DFT results

crystal  symmetry  case  measured  functional  calculated bandgap [eV]
caesium bromide  P63/mmc  started as wurtzite  CsBr (Pm-3m): band gap 7.3 eV  GW (G0W0@HSE06)  6.99